Computed values

Task: estimate the the RPA on the volume (on r2SCAN's orbitals) result for GdV2O4 in I4_1/amd.
Answer: V0 (RPA) 11.52 Å3/atom

Task: estimate the the RPA on the volume (on r2SCAN's orbitals) result for Co2IrB in Cmcm.
Answer: V0 (RPA) 10.45 Å3/atom